{"formula": "orthorhombic diuranium pentoxide", "sg": "Cmmm", "xc": "r²SCAN+rVV10", "maximum magnetic moment on an individual atom [Bohr magnetons]": 0.89, "μ_0M_s [T]": 0.00, "ferromagnetic stabilization energy relative to the lowest competing magnetic order [meV per magnetic atom]": -15}
{"formula": "cubic KTl2CrF6", "sg": "Fm-3m", "xc": "r2SCAN", "maximum magnetic moment on an individual atom [Bohr magnetons]": 2.39, "μ_0M_s [T]": 0.21, "ferromagnetic stabilization energy relative to the lowest competing magnetic order [meV per magnetic atom]": 0.0}
{"formula": "tetragonal CrMoO4", "sg": "I41md", "xc": "r²SCAN+U", "maximum magnetic moment on an individual atom [Bohr magnetons]": 2.41, "μ_0M_s [T]": 0.73, "ferromagnetic stabilization energy relative to the lowest competing magnetic order [meV per magnetic atom]": 22.5}
{"formula": "GdZnIn", "sg": "P63mc", "xc": "PBE", "maximum magnetic moment on an individual atom [Bohr magnetons]": 7.03, "μ_0M_s [T]": 0.00, "absolute value of the spin polarization at EF [%]": 0.0, "ferromagnetic stabilization energy relative to the lowest competing magnetic order [meV per magnetic atom]": -2}
{"formula": "orthorhombic Na2CoO3", "sg": "Cmc21", "xc": "r²SCAN+U+rVV10", "maximum magnetic moment on an individual atom [Bohr magnetons]": 2.90, "μ_0M_s [T]": 0.00, "ferromagnetic stabilization energy relative to the lowest competing magnetic order [meV per magnetic atom]": -221.5}
{"formula": "CuCrOCl2", "sg": "C2/c", "xc": "PBE", "maximum magnetic moment on an individual atom [Bohr magnetons]": 2.40, "μ_0M_s [T]": 0.40, "absolute value of the spin polarization at EF [%]": 100, "ferromagnetic stabilization energy relative to the lowest competing magnetic order [meV per magnetic atom]": 4}
{"formula": "tetragonal NiRh2Ir", "sg": "P4mm", "xc": "r2SCAN", "remark": "the magnetic order is undecided", "maximum magnetic moment on an individual atom [Bohr magnetons]": 0.50, "μ_0M_s [T]": 0.14, "absolute value of the spin polarization at EF [%]": 12, "ferromagnetic stabilization energy relative to the lowest competing magnetic order [meV per magnetic atom]": 5}
{"formula": "triclinic LiFeP3O9", "sg": "P1", "xc": "r²SCAN+U", "remark": "the magnetic order is undecided", "maximum magnetic moment on an individual atom [Bohr magnetons]": 3.45, "μ_0M_s [T]": 0.00, "ferromagnetic stabilization energy relative to the lowest competing magnetic order [meV per magnetic atom]": 0.0}
{"formula": "monoclinic Gd4N2Se3", "sg": "C2/m", "xc": "r2SCAN", "maximum magnetic moment on an individual atom [Bohr magnetons]": 6.84, "μ_0M_s [T]": 0.00, "ferromagnetic stabilization energy relative to the lowest competing magnetic order [meV per magnetic atom]": -5}
{"formula": "triclinic Gd3CuO6", "sg": "P-1", "xc": "r2SCAN", "remark": "the magnetic order is undecided", "maximum magnetic moment on an individual atom [Bohr magnetons]": 6.85, "μ_0M_s [T]": 0.00, "ferromagnetic stabilization energy relative to the lowest competing magnetic order [meV per magnetic atom]": -3}
{"formula": "tetragonal CuMg26O27", "sg": "I4/mmm", "xc": "HSE06", "maximum magnetic moment on an individual atom [Bohr magnetons]": 0.76, "μ_0M_s [T]": 0.02}
{"formula": "tetragonal Lu3Mn2CoSi3", "sg": "P4/nmm", "xc": "r2SCAN", "maximum magnetic moment on an individual atom [Bohr magnetons]": 3.39, "μ_0M_s [T]": 0.00, "absolute value of the spin polarization at EF [%]": 0.0, "ferromagnetic stabilization energy relative to the lowest competing magnetic order [meV per magnetic atom]": -109.6}
{"formula": "triclinic MgFeSn2O6", "sg": "P1", "xc": "r²SCAN+U", "maximum magnetic moment on an individual atom [Bohr magnetons]": 3.42, "μ_0M_s [T]": 0.00, "ferromagnetic stabilization energy relative to the lowest competing magnetic order [meV per magnetic atom]": -1}
{"formula": "monoclinic Cu5V2O10", "sg": "C2/m", "xc": "r2SCAN", "maximum magnetic moment on an individual atom [Bohr magnetons]": 0.65, "μ_0M_s [T]": 0.00}
{"formula": "orthorhombic WCo2Ni", "sg": "Ama2", "xc": "r2SCAN", "maximum magnetic moment on an individual atom [Bohr magnetons]": 1.26, "μ_0M_s [T]": 0.00, "absolute value of the spin polarization at EF [%]": 0.0, "ferromagnetic stabilization energy relative to the lowest competing magnetic order [meV per magnetic atom]": -62}
{"formula": "orthorhombic CaCr2Te4", "sg": "Imma", "xc": "r2SCAN", "maximum magnetic moment on an individual atom [Bohr magnetons]": 3.27, "μ_0M_s [T]": 0.35, "absolute value of the spin polarization at EF [%]": 99, "ferromagnetic stabilization energy relative to the lowest competing magnetic order [meV per magnetic atom]": 35.9}